Computed values

| crystal | space group | system | method | maximum distance from As to its first-shell neighbors [Å] | strain perpendicular to the (001) plane [%] |
|---|---|---|---|---|---|
| molybdenum diarsenide | C2/m | under biaxial strain of +1.2% in the (001) plane | r²SCAN | 2.979 | -0.728 |